Simulation summary

PBE0 predicts that Ca₁₆BiSi₇O₃₁F in P1 has a unit cell volume of 790.7 Å³ and a number of atoms in the cell of 56.

r2SCAN+D3(BJ) gives Cd₅OSe₄ in I4̄m2 a unit cell volume of 503.2 Å³ and a number of formula units Z of 2.

r2SCAN gives Mn₃C₂ in R3̄c a unit cell volume (hexagonal axes) of 287.1 Å³ and a number of formula units Z of 6.

TM gives Ru7Rh in Cmm2 a unit cell volume (Z = 2) of 216.6 Å³.

PET-OMat-S (machine-learned potential) gives GaAl2Sb3 in P63mc a unit cell volume of 362.2 Å³ and a number of atoms in the cell of 12.

r2SCAN predicts that V3CN2 in P63/mmc has a unit cell volume (Z = 2) of 105.0 Å³.

PBEsol predicts that KNaCd₂Sb₂ in P3̄m1 has a unit cell volume of 174.7 Å³ and a number of formula units Z of 1.

PBEsol gives MgHf₃N in Cmcm a unit cell volume (20 atoms) of 348.6 Å³ and a volume per atom of 17.43 Å³.

r2SCAN gives Al₂TaNbO₈ in Immm a unit cell volume (24 atoms) of 247.6 Å³.

r2SCAN+rVV10 gives RhVO₄ in I4₁md a unit cell volume (24 atoms) of 241.2 Å³.

r2SCAN predicts that Sn₂GeSe₃ in P3m1 has a unit cell volume of 159.0 Å³ and a number of atoms in the cell of 6.

PBEsol predicts that YBO₂Se in Cmc2₁ has a unit cell volume of 382.0 Å³ and a number of formula units Z of 4.

r2SCAN gives cubic Laves phase PrPt₂ a unit cell volume of 471.8 Å³ and a number of formula units Z of 8.

PBEsol predicts that Ta₂NbTiN₄ in P3m1 has a unit cell volume of 162.7 Å³ and a number of formula units Z of 2.

r2SCAN+rVV10 gives Al4BiAs3 in P-43m a unit cell volume (8 atoms) of 198.1 Å³ and a volume per atom of 24.76 Å³.

HSE06+D3 gives Nb₅Si₃ in I4/mcm a unit cell volume (32 atoms) of 488.0 Å³.

r2SCAN predicts that LiBeF3 in C2/c has a unit cell volume (Z = 8) of 363.2 Å³.

r2SCAN predicts that Ti₃AlC₄ in Pm3̄m has a unit cell volume of 80.32 Å³ and a number of formula units Z of 1.

r2SCAN+rVV10 predicts that W2MoS6 in P3m1 has a unit cell volume (Z = 1) of 162.8 Å³.

SevenNet-l3i5 (machine-learned potential) predicts that tetragonal YNbO₄ has a unit cell volume of 308.6 Å³ and a number of formula units Z of 4.

r2SCAN+rVV10 predicts that Cu₃GaTe₄ in I4̄2m has a unit cell volume (Z = 2) of 410.1 Å³.

r2SCAN predicts that Sc₂Cu₃Al₅ in Cmc2₁ has a unit cell volume (40 atoms) of 631.2 Å³.

PBEsol predicts that YScOS₂ in P4/nmm has a unit cell volume of 181.5 Å³, a number of formula units Z of 2 and a volume per atom of 18.15 Å³.

PBEsol predicts that ZrTi₂Cu in P4/mmm has a unit cell volume of 66.58 Å³ and a number of atoms in the cell of 4.